DFT results

When Li4BaAl [P6/mmm] is calculated with r2SCAN, the cell volume (Z = 1) is 154.9 Å³.

When KTaSBr4 [C2, monoclinic] is calculated with r²SCAN+rVV10, the cell volume is 416.1 Å³, the number of atoms in the cell is 14 and the volume per atom is 29.72 Å³.

When CoSnSi2 [P-3] is calculated with r2SCAN, the cell volume (80 atoms) is 1392 Å³.

We ran HSE06 on RuGe [P6/mmm, hexagonal] and found that its cell volume is 98.01 Å³ and its number of formula units Z is 3.

When silicon phosphide [P63/mmc, hexagonal] is calculated with r²SCAN+rVV10, the cell volume is 165.0 Å³ and the number of formula units Z is 4.

When RaSrSTe [R3m, rhombohedral] is calculated with rSCAN, the cell volume (hexagonal axes, Z = 3) is 442.0 Å³ and the volume per atom is 36.83 Å³.

When Zn2SeTe [P3m1] is calculated with PBEsol, the cell volume is 100.4 Å³ and the number of formula units Z is 1.

We ran MACE-MPA-0 (machine-learned potential) on NiRu7Si12 [C222, orthorhombic] and found that its cell volume is 548.3 Å³, its number of atoms in the cell is 40 and its volume per atom is 13.71 Å³.

We ran r2SCAN on aluminium oxyfluoride [P-6m2, hexagonal] and found that its cell volume (Z = 1) is 30.87 Å³.

We ran r²SCAN+U on TlFeP3O9 [P1, triclinic] and found that its cell volume (Z = 1) is 223.7 Å³ and its volume per atom is 15.98 Å³.

When In2W3O12 [Pbcn] is calculated with PBEsol, the cell volume is 1288 Å³ and the number of formula units Z is 4.

When BaZn2Sb2 [Pnma, orthorhombic] is calculated with r2SCAN, the cell volume is 558.8 Å³ and the number of atoms in the cell is 20.

When Al3Ag [Pm-3m, cubic] is calculated with optB88-vdW, the cell volume is 69.12 Å³ and the number of formula units Z is 1.

We ran PBEsol on antiperovskite La3AlN [Pm-3m] and found that its cell volume is 126.9 Å³ and its number of atoms in the cell is 5.

When YB2C2 [P4/mbm] is calculated with r2SCAN, the cell volume is 101.9 Å³, the number of atoms in the cell is 10 and the volume per atom is 10.19 Å³.

When NiPt5 [Cmmm, orthorhombic] is calculated with r2SCAN, the cell volume (12 atoms) is 179.3 Å³ and the volume per atom is 14.94 Å³.

We ran r2SCAN on Ir16NiPt [C2/m, monoclinic] and found that its cell volume is 507.6 Å³ and its number of formula units Z is 2.

When B2NP [Pmm2, orthorhombic] is calculated with PBE+D3(BJ), the cell volume (Z = 2) is 95.36 Å³.

We ran r2SCAN on magnesium telluride [R3m, rhombohedral] and found that its cell volume (hexagonal axes, Z = 9) is 607.6 Å³ and its volume per atom is 33.76 Å³.

We ran PBE on BaIrSi [P4/nmm, tetragonal] and found that its cell volume (6 atoms) is 170.4 Å³.

We ran r²SCAN+U on monoclinic vanadium dioxide [P21/c, monoclinic] and found that its cell volume (Z = 4) is 118.7 Å³.

When ScZn2Ga [Cm, monoclinic] is calculated with r2SCAN, the cell volume (Z = 10) is 666.0 Å³.

When aluminum arsenide is calculated with LDA, the cell volume is 181.1 Å³ and the number of atoms in the cell is 8.

We ran PET-OMat-S (machine-learned potential) on TaW2Mo5 [P4/mmm, tetragonal] and found that its cell volume (16 atoms) is 258.3 Å³.

When LaAu4 [I4/mmm, tetragonal] is calculated with vdW-DF-C09, the cell volume (Z = 2) is 210.7 Å³.

When digallium pentatelluride [I4/m, tetragonal] is calculated with PET-OMat-S (machine-learned potential), the cell volume is 475.2 Å³ and the number of atoms in the cell is 14.

We ran GFN1-xTB (tight binding) on Ti4WC2N3 [R3m] and found that its cell volume (hexagonal axes, Z = 3) is 274.1 Å³ and its volume per atom is 9.137 Å³.

When Ba3Nb8O13 [Pmmm, orthorhombic] is calculated with r²SCAN+rVV10, the cell volume is 643.7 Å³, the number of atoms in the cell is 48 and the volume per atom is 13.41 Å³.

When Al2GaP2As [Imm2, orthorhombic] is calculated with GFN1-xTB (tight binding), the cell volume is 262.2 Å³ and the number of atoms in the cell is 12.

We ran r²SCAN+rVV10 on Sb2AsSe2 [C2/m, monoclinic] and found that its cell volume is 540.8 Å³ and its number of atoms in the cell is 20.

When Cs4Tl2Ti2O7 [P21/c] is calculated with r2SCAN, the cell volume (Z = 2) is 758.7 Å³.

We ran LDA on ReCrB2 [Amm2, orthorhombic] and found that its cell volume (8 atoms) is 71.08 Å³.